Calculated properties

According to r2SCAN+SOC, β-Zn2(SeO3)Cl2 has a valence-band spin-splitting energy of 0.00 meV, a valence-band spin-splitting strength αv of 0.00 eV Å, a spin splitting ΔCB of 0.00 meV and a conduction-band spin-splitting coefficient α of 0.00 eV Å.

At the r2SCAN+SOC level, CH3N5OZn in Pbcm shows a valence-band spin-splitting energy of 0.00 meV, a valence-band spin-splitting strength αv of 0.00 eV Å, a spin splitting ΔCB of 0.00 meV and a conduction-band spin-splitting coefficient α of 0.00 eV Å.

According to r2SCAN+SOC, rhombohedral CaGeF6 in R-3, No. 148 has a valence-band spin-splitting energy of 0.00 meV, a valence-band spin-splitting strength αv of 0.00 eV Å, a spin splitting ΔCB of 0.00 meV and a conduction-band spin-splitting coefficient α of 0.00 eV Å.

At the r2SCAN+SOC level, B-type AlP3O9 in P21/c shows a valence-band spin-splitting energy of 0.00 meV, a valence-band spin-splitting strength αv of 0.00 eV Å, a spin splitting ΔCB of 0.00 meV and a conduction-band spin-splitting coefficient α of 0.00 eV Å.

According to r2SCAN+SOC, TlLuBeF6 in P21/m has a valence-band spin-splitting energy of 0.00 meV, a valence-band spin-splitting strength αv of 0.00 eV Å, a spin splitting ΔCB of 0.00 meV and a conduction-band spin-splitting coefficient α of 0.00 eV Å.

At the r2SCAN+SOC level, monoclinic LiAgCl4 in C2/c, No. 15 shows a valence-band spin-splitting energy of 0.00 meV, a valence-band spin-splitting strength αv of 0.00 eV Å, a spin splitting ΔCB of 0.00 meV and a conduction-band spin-splitting coefficient α of 0.00 eV Å.

At the r2SCAN+SOC level, monoclinic C8H6N4O8 in P21/c, No. 14 shows a valence-band spin-splitting energy of 0.00 meV, a valence-band spin-splitting strength αv of 0.00 eV Å, a spin splitting ΔCB of 0.00 meV and a conduction-band spin-splitting coefficient α of 0.00 eV Å.

According to r2SCAN+SOC, tetragonal MgInAlSe4 in I-4, No. 82 has a valence-band spin-splitting energy of 0.00 meV, a spin splitting ΔCB of 0.00 meV and a conduction-band spin-splitting coefficient α of 0.05 eV Å.

At the r2SCAN+SOC level, K5H3F2 in C2/m shows a valence-band spin-splitting energy of 0.00 meV, a valence-band spin-splitting strength αv of 0.00 eV Å, a spin splitting ΔCB of 0.00 meV and a conduction-band spin-splitting coefficient α of 0.00 eV Å.

At the r2SCAN+SOC level, monoclinic La3Y13O24 in C2, No. 5 shows a valence-band spin-splitting energy of 10 meV and a spin splitting ΔCB of 0.00 meV.

According to r2SCAN+SOC, tetragonal GaPH4Cl4 in I41/a, No. 88 has a valence-band spin-splitting energy of 0.00 meV, a valence-band spin-splitting strength αv of 0.00 eV Å, a spin splitting ΔCB of 0.00 meV and a conduction-band spin-splitting coefficient α of 0.00 eV Å.

According to r2SCAN+SOC, Ag10Si4O13 in P-1 has a valence-band spin-splitting energy of 0.00 meV, a valence-band spin-splitting strength αv of 0.00 eV Å, a spin splitting ΔCB of 0.00 meV and a conduction-band spin-splitting coefficient α of 0.00 eV Å.

According to r2SCAN+SOC, trigonal KTa(PO4)2 in P-3, No. 147 has a valence-band spin-splitting energy of 0.00 meV, a valence-band spin-splitting strength αv of 0.00 eV Å, a spin splitting ΔCB of 0.00 meV and a conduction-band spin-splitting coefficient α of 0.00 eV Å.

At the r2SCAN+SOC level, orthorhombic RaTe2O6 in Cmcm, No. 63 shows a valence-band spin-splitting energy of 0.00 meV, a valence-band spin-splitting strength αv of 0.00 eV Å, a spin splitting ΔCB of 0.00 meV and a conduction-band spin-splitting coefficient α of 0.00 eV Å.

According to r2SCAN+SOC, monoclinic Ca2MoO5 in C2, No. 5 has a valence-band spin-splitting energy of 0.00 meV, a spin splitting ΔCB of 70 meV and a conduction-band spin-splitting coefficient α of 0.40 eV Å.

At the r2SCAN+SOC level, MgCdS2 in R3m shows a valence-band spin-splitting energy of 0.00 meV and a spin splitting ΔCB of 0.00 meV.